Calculated properties

crystal	symmetry	method	median phonon energy weighted by contribution to the resistivity at 77 K [meV]
Ba2 Mg17	R-3m, #166	r2SCAN	15
Ca1 Co1 Ir1 Si2	I-4m2, #119	PBEsol + SOC	16
TmPtAl	Pnma	r2SCAN	9.8